Computed values

V3C2N (space group C2/m) was studied in HSE06 hybrid DFT, where its cell volume equals 103.1 Å³, its number of atoms in the cell equals 12 and its volume per atom equals 8.595 Å³.
Within r2SCAN meta-GGA, Hf2SiO6 (space group P2/c) is found to have a cell volume of 423.4 Å³ and a number of atoms in the cell of 36.
CoCu10Pt (space group C2/m) was studied in HSE06 hybrid DFT, where its cell volume equals 296.6 Å³, its number of atoms in the cell equals 24 and its volume per atom equals 12.36 Å³.
Within r2SCAN meta-GGA, F6MgRb2Sn (space group Fm-3m) is found to have a cell volume of 662.0 Å³ and a number of formula units Z of 4.
Within r2SCAN meta-GGA, lithium metaantimonate (space group Pnna) is found to have a cell volume (20 atoms) of 216.6 Å³.
Au2Ga7Sc (space group I4/mmm) was studied in r2SCAN meta-GGA, where its cell volume equals 363.4 Å³, its number of atoms in the cell equals 20 and its volume per atom equals 18.17 Å³.
Hg2S2Te3Zn3 (space group Imm2) was studied in optB88-vdW, where its cell volume equals 571.4 Å³ and its number of formula units Z equals 2.
HfZrN2 (space group P-6m2) was studied in DFT (PBEsol), where its cell volume (4 atoms) equals 46.33 Å³.
AlGa2Ge2IrSc3 (space group Amm2) was studied in PET-OMAD-S (machine-learned potential), where its cell volume equals 306.9 Å³ and its number of formula units Z equals 2.
InBNSb (space group R3m) was studied in SCAN, where its cell volume (hexagonal axes, 12 atoms) equals 207.1 Å³.
Within r2SCAN meta-GGA, Sb2Sn2TiZr4 (space group C222_1) is found to have a cell volume (36 atoms) of 783.4 Å³.
Within r²SCAN-L, ordered Zr0.5Ti0.5TaSi (space group P4mm) is found to have a cell volume of 104.6 Å³, a number of atoms in the cell of 6 and a volume per atom of 17.44 Å³.
Within r2SCAN meta-GGA, Co4Mo3Sn2 (space group P-3m1) is found to have a cell volume of 129.5 Å³, a number of formula units Z of 1 and a volume per atom of 14.39 Å³.
Within GFN1-xTB (tight binding), GaS8W4 (space group F-43m) is found to have a cell volume of 930.3 Å³ and a number of atoms in the cell of 52.
MgThV2O8 (space group Pc) was studied in r²SCAN+U, where its cell volume equals 325.7 Å³, its number of formula units Z equals 2 and its volume per atom equals 13.57 Å³.
Ag2N2Ti (space group P-3m1) was studied in r²SCAN+SOC, where its cell volume (5 atoms) equals 62.32 Å³ and its volume per atom equals 12.46 Å³.
Within DFT-LDA, Al3Pt2 (space group P-3m1) is found to have a cell volume of 77.43 Å³, a number of formula units Z of 1 and a volume per atom of 15.49 Å³.
Within bond-order (force field), ordered Cd0.25Zn0.75Te (space group R3m) is found to have a cell volume (hexagonal axes, 24 atoms) of 693.7 Å³ and a volume per atom of 28.90 Å³.
Within DFT (PBEsol), BeSeTeZn (space group Pmm2) is found to have a cell volume of 88.52 Å³ and a number of formula units Z of 1.
C20H18CdN8O10 (space group P-1) was studied in r²SCAN+rVV10, where its cell volume (Z = 1) equals 588.2 Å³.
CdSe2Te2Zn3 (space group P3m1) was studied in r2SCAN meta-GGA, where its cell volume equals 217.1 Å³ and its number of formula units Z equals 1.
ordered Hf0.5Ti0.5O2 (space group I4_1/amd) was studied in DFT-LDA, where its cell volume equals 231.1 Å³ and its number of atoms in the cell equals 24.
AsLiO4Rb2 (space group Cmc2_1) was studied in r2SCAN meta-GGA, where its cell volume equals 535.4 Å³ and its number of formula units Z equals 4.
Within MACE-MPA-0 (machine-learned potential), Mn2Zn2N (space group Cmmm) (remark: not the ground state) is found to have a cell volume of 122.4 Å³, a number of atoms in the cell of 10 and a volume per atom of 12.24 Å³.
CCrNZr (space group Cm) was studied in DFT (PBEsol), where its cell volume equals 82.88 Å³ and its number of formula units Z equals 2.
Within r2SCAN meta-GGA, F7PdScZn (space group P2_1/c) is found to have a cell volume (Z = 4) of 516.0 Å³.
Within r2SCAN meta-GGA, B6Co21Ga2 (space group Fm-3m) is found to have a cell volume (116 atoms) of 1123 Å³.
BrTcTh (space group R-3m) was studied in r²SCAN+rVV10, where its cell volume (hexagonal axes, 18 atoms) equals 499.1 Å³.
SbGa3N3As (space group Cm) was studied in HISS, where its cell volume (16 atoms) equals 237.1 Å³.
Within DFT (PBE), ordered GeSe1.5S0.5 (space group P1) is found to have a cell volume (18 atoms) of 594.8 Å³.
Within DFT (PBEsol), La2NiO6Ti (space group Fm-3m) is found to have a cell volume of 465.2 Å³, a number of formula units Z of 4 and a volume per atom of 11.63 Å³.
Within PET-MAD-S 1.6 (machine-learned potential), Ga3P2Sb (space group P3m1) is found to have a cell volume of 275.2 Å³ and a number of atoms in the cell of 12.